Simulation summary

NaSnP in P6₃mc, no. 186, conduction-band electrons / r2SCAN with spin–orbit coupling (remark: The undoped crystal's own electrons and holes change the coefficient by 10 μV/K or more up to 10¹⁸ per cm³ at 900 K, and the second set's often at heavier doping and lower temperature too. Those values hang on the gap, and on giving electrons and holes the same relaxation time. r2SCAN usually makes a gap too narrow. HSE06 gives these bands a gap of 1.04 eV) / highest power factor over relaxation time (300 K) 14 ×10¹⁰ W/(m K² s) / highest power factor over relaxation time (600 K) 40 ×10¹⁰ W/(m K² s) / highest power factor over relaxation time (900 K) 67 ×10¹⁰ W/(m K² s)
Bi₃O₄F in P2/c, no. 13, conduction-band electrons / HSE06 with spin–orbit coupling / highest power factor over relaxation time (with a coefficient of at least 100 microvolt per K, 300 K) 3.1 ×10¹⁰ W/(m K² s) / highest power factor over relaxation time (with a coefficient of at least 100 microvolt per K, 600 K) 14 ×10¹⁰ W/(m K² s)
Mg₃WN₄ in Pmn2₁, no. 31, holes / r2SCAN with spin–orbit coupling / highest power factor over relaxation time (300 K) 19 ×10¹⁰ W/(m K² s) / highest power factor over relaxation time (600 K) 33 ×10¹⁰ W/(m K² s) / highest power factor over relaxation time (900 K) 38 ×10¹⁰ W/(m K² s)
BaMg₃Sn₂ in C2/m, no. 12, conduction-band electrons / r2SCAN with spin–orbit coupling (remark: The undoped crystal's own electrons and holes change the coefficient by 10 μV/K or more up to 10²¹ per cm³ at 300 K, up to 10²¹ at 600 K and up to 10²¹ at 900 K, and the second set's often at heavier doping and lower temperature too. Those values, of which some even have their sign reversed, hang on the overlap, and on giving electrons and holes the same relaxation time. r2SCAN can close a real gap. HSE06 gives these bands no gap) / highest power factor over relaxation time (300 K) 0.0084 ×10¹⁰ W/(m K² s) / highest power factor over relaxation time (600 K) 0.065 ×10¹⁰ W/(m K² s) / highest power factor over relaxation time (900 K) 0.17 ×10¹⁰ W/(m K² s)
GaSi₃C₃N in Pm, no. 6, conduction-band electrons / HSE06 with spin–orbit coupling / highest power factor over relaxation time (300 K) 5.5 ×10¹⁰ W/(m K² s) / highest power factor over relaxation time (600 K) 23 ×10¹⁰ W/(m K² s) / highest power factor over relaxation time (900 K) 49 ×10¹⁰ W/(m K² s)
LaBi₅O₉ in Cm, no. 8, conduction-band electrons / HSE06 with spin–orbit coupling / highest power factor over relaxation time (300 K) 6.7 ×10¹⁰ W/(m K² s) / highest power factor over relaxation time (600 K) 14 ×10¹⁰ W/(m K² s) / highest power factor over relaxation time (900 K) 23 ×10¹⁰ W/(m K² s)
NdPt₃B in P4mm, no. 99, conduction-band electrons / r2SCAN with spin–orbit coupling (remark: The undoped crystal's own electrons and holes change the coefficient by 10 μV/K or more up to 10²⁰ per cm³ at 300 K, up to 10²¹ at 600 K and up to 10²¹ at 900 K, and the second set's often at heavier doping and lower temperature too. Those values hang on the overlap, and on giving electrons and holes the same relaxation time. r2SCAN can close a real gap. In the DFT code and without spin-orbit coupling, HSE06 gives these bands no gap) / highest power factor over relaxation time (300 K) 0.30 ×10¹⁰ W/(m K² s) / highest power factor over relaxation time (600 K) 0.96 ×10¹⁰ W/(m K² s) / highest power factor over relaxation time (900 K) 1.6 ×10¹⁰ W/(m K² s)
Sr(OH)₂·H₂O in Pmc2₁, no. 26, holes / r2SCAN with spin–orbit coupling / highest power factor over relaxation time (300 K) 9.1 ×10¹⁰ W/(m K² s) / highest power factor over relaxation time (600 K) 19 ×10¹⁰ W/(m K² s) / highest power factor over relaxation time (900 K) 22 ×10¹⁰ W/(m K² s)